Within r2SCAN with HSE06 band edges, Cr on the Mg site (Cr_Mg) in MgGe2O5 [No. 2] (remark: further charges may be stable) is found to have a (+3/+2) defect level above the top of the valence band of 0.56 eV, a (+3/+2) defect level below the bottom of the conduction band of 4.10 eV, a (+2/+1) defect level above the top of the valence band of 0.74 eV, a (+2/+1) defect level below the bottom of the conduction band of 3.92 eV, a (+1/0) defect level above the top of the valence band of 3.98 eV and a (+1/0) defect level below the bottom of the conduction band of 0.68 eV. Within r2SCAN with HSE06 band edges, an O interstitial (O_i) in Sr2Ge3O8 [No. 12] is found to have a (+2/+1) defect level above the top of the valence band of 0.52 eV, a (+2/+1) defect level below the bottom of the conduction band of 4.15 eV, a (+1/0) defect level above the top of the valence band of 1.17 eV, a (+1/0) defect level below the bottom of the conduction band of 3.50 eV, a (0/-2) defect level above the top of the valence band of 3.15 eV and a (0/-2) defect level below the bottom of the conduction band of 1.52 eV. Within DD-RSH-CAM, Al on the Zn site (Al_Zn) in ordered Cd0.25Zn0.75Se [No. 115] (Wyck. 2f, x/a = 0.5, y/b = 0.5, z/c = 0.26) is found to have a (+1/0) defect level above the top of the valence band of 2.68 eV and a (+1/0) defect level below the bottom of the conduction band of 0.02 eV. Within r2SCAN with HSE06 band edges, a vacancy on the O sublattice (V_O) in ilmenite ZnSnO3 (remark: further charges may be stable) is found to have a (+2/+1) defect level above the top of the valence band of 2.51 eV, a (+2/+1) defect level below the bottom of the conduction band of 0.85 eV, a (+1/0) defect level above the top of the valence band of 2.54 eV and a (+1/0) defect level below the bottom of the conduction band of 0.81 eV. A vacancy on the Ge sublattice (V_Ge) in LiGeBO4 [No. 82] was studied in HSE06 hybrid DFT, where its (+1/0) defect level above the top of the valence band equals 2.13 eV, its (+1/0) defect level below the bottom of the conduction band equals 4.65 eV, its (0/-1) defect level above the top of the valence band equals 3.57 eV, its (0/-1) defect level below the bottom of the conduction band equals 3.21 eV, its (-1/-3) defect level above the top of the valence band equals 3.69 eV and its (-1/-3) defect level below the bottom of the conduction band equals 3.09 eV. A vacancy on the In sublattice (V_In) in ZnIn2Te3Se [No. 1] (1a site at (0.48, 0.52, 1.0)) was studied in r2SCAN+rVV10 with HSE06 band edges, where its (+1/-1) defect level above the top of the valence band equals 0.46 eV, its (+1/-1) defect level below the bottom of the conduction band equals 1.19 eV, its (-2/-3) defect level above the top of the valence band equals 1.41 eV and its (-2/-3) defect level below the bottom of the conduction band equals 0.23 eV. Within HSE06 hybrid DFT, a Ta interstitial (Ta_i) in M'-type YTaO4 is found to have a (+2/+1) defect level above the top of the valence band of 3.64 eV, a (+2/+1) defect level below the bottom of the conduction band of 2.04 eV, a (+1/0) defect level above the top of the valence band of 4.46 eV, a (+1/0) defect level below the bottom of the conduction band of 1.22 eV, a (0/-1) defect level above the top of the valence band of 4.74 eV and a (0/-1) defect level below the bottom of the conduction band of 0.94 eV. Within HSE06 hybrid DFT, a Sm substitutional on Mg in orthorhombic Mg3Nb2O8 (magnesium niobium oxide) [Cmce, #64] (8e site (0.25, 0.13, 0.25)) (remark: 4f levels left out) is found to have a (+1/0) defect level above the top of the valence band of 4.94 eV and a (+1/0) defect level below the bottom of the conduction band of 1.17 eV. Sr on Ag's site in Ag10Si4O13 [P-1] (site 2i at 0.21 0.17 0.56) was studied in r2SCAN with HSE06 band edges, where its (+1/0) defect level above the top of the valence band equals 1.58 eV and its (+1/0) defect level below the bottom of the conduction band equals 0.05 eV. C on P's site in Li4SrP2 [R-3m] was studied in HSE06 hybrid DFT, where its (+1/0) defect level above the top of the valence band equals 0.32 eV, its (+1/0) defect level below the bottom of the conduction band equals 1.33 eV, its (0/-1) defect level above the top of the valence band equals 0.91 eV and its (0/-1) defect level below the bottom of the conduction band equals 0.74 eV. N on the O site (N_O) in andalusite (Al2SiO5) (at (x, y, z) = (0.42, 0.64, 0), Wyckoff 4g) was studied in HSE06 hybrid DFT, where its (+2/+1) defect level above the top of the valence band equals 0.95 eV, its (+2/+1) defect level below the bottom of the conduction band equals 5.88 eV, its (+1/0) defect level above the top of the valence band equals 1.11 eV, its (+1/0) defect level below the bottom of the conduction band equals 5.71 eV, its (0/-1) defect level above the top of the valence band equals 2.71 eV and its (0/-1) defect level below the bottom of the conduction band equals 4.12 eV. Within HSE06 hybrid DFT, Ca on the Cu site (Ca_Cu) in calcium copper nitride (CaCuN) [No. 131] (remark: further charges may be stable) is found to have a (+1/0) defect level above the top of the valence band of 1.37 eV and a (+1/0) defect level below the bottom of the conduction band of 0.01 eV. Within r2SCAN+rVV10 with HSE06 band edges, Cl on the O site (Cl_O) in BiO(IO3) [No. 29] (4a site at (0.15, 0.7, 0.23)) is found to have a (+1/-1) defect level above the top of the valence band of 2.51 eV and a (+1/-1) defect level below the bottom of the conduction band of 1.03 eV. Ni on Mg's site in clinoenstatite (MgSiO3) [P21/c] (site 4e at 0.25 0.65 0.47) was studied in HSE06 hybrid DFT, where its (+1/0) defect level above the top of the valence band equals 0.64 eV, its (+1/0) defect level below the bottom of the conduction band equals 6.09 eV, its (0/-1) defect level above the top of the valence band equals 6.32 eV and its (0/-1) defect level below the bottom of the conduction band equals 0.41 eV. Nb on the Lu site (Nb_Lu) in scheelite LuNbO4 [No. 88] was studied in HSE06 hybrid DFT (remark: further charges may be stable), where its (+2/+1) defect level above the top of the valence band equals 3.31 eV, its (+2/+1) defect level below the bottom of the conduction band equals 2.05 eV, its (+1/0) defect level above the top of the valence band equals 4.23 eV and its (+1/0) defect level below the bottom of the conduction band equals 1.12 eV. The Mg–Sc complex (Mg_Si–Sc_Si) in 4H-SiC was studied in HSE06 hybrid DFT, where its (-2/-3) defect level above the top of the valence band equals 1.80 eV and its (-2/-3) defect level below the bottom of the conduction band equals 1.34 eV. Within PBE0, the La–H complex (La_Zr–H_i) in monoclinic ZrO2 [No. 14] (remark: the host may rearrange around La_Zr–H_i(+2)) is found to have a (+2/+1) defect level above the top of the valence band of 0.70 eV. Within PBE0, the N–N complex (N_O–N_O) in cubic Y2O3 [No. 206] (remark: N_O–N_O(+4) may not be converged; the host may rearrange around N_O–N_O(+4)) is found to have a (+4/+3) defect level above the top of the valence band of 1.15 eV. Li on the Sn site (Li_Sn) in Sn2O(SO4) [No. 114] (8e site (0.02, 0.29, 0.76)) was studied in HSE06 hybrid DFT, where its (+1/-1) defect level above the top of the valence band equals 1.21 eV and its (+1/-1) defect level below the bottom of the conduction band equals 3.38 eV. A vacancy on the S sublattice (V_S) in kesterite Ag2ZnSnS4 was studied in DD-RSH-CAM (remark: further charges may be stable), where its (+2/0) defect level above the top of the valence band equals 0.66 eV and its (+2/0) defect level below the bottom of the conduction band equals 1.47 eV. Within DD-RSH-CAM, a vacancy on the O sublattice (V_O) in Ca3Zn3Te2O12 garnet (remark: further charges may be stable) is found to have a (+2/+1) defect level above the top of the valence band of 3.36 eV, a (+2/+1) defect level below the bottom of the conduction band of 2.65 eV, a (+1/0) defect level above the top of the valence band of 3.56 eV and a (+1/0) defect level below the bottom of the conduction band of 2.45 eV. Within HSE06 hybrid DFT, Li vacancy in ferroelectric LiNbO3 [R3c] is found to have a (+3/+2) defect level above the top of the valence band of 0.67 eV and a (+3/+2) defect level below the bottom of the conduction band of 4.45 eV. Sb on Ge's site in alpha-PbO2-type GeO2 [Pbcn] was studied in r2SCAN with HSE06 band edges (remark: further charges may be stable), where its (+1/0) defect level above the top of the valence band equals 3.96 eV and its (+1/0) defect level below the bottom of the conduction band equals 0.02 eV. Within HSE06 hybrid DFT, Sr on Hf's site next to Sr on Hf's site in HfZrO4 [Pc] (an ordered alloy) (remark: the host may rearrange around Sr_Hf–Sr_Hf(+1); a lower state of Sr_Hf–Sr_Hf(+1) may be missing; the host may rearrange around Sr_Hf–Sr_Hf(0)) is found to have a (+1/0) defect level above the top of the valence band of 0.74 eV and a (+1/0) defect level below the bottom of the conduction band of 4.84 eV.